TbHoO₂Br₂ (space group P4mm) by r2SCAN+rVV10 => center-to-center distance between adjacent layers in the bulk 8.20 angstrom, d_min (interlayer, atom to atom) 3.82 angstrom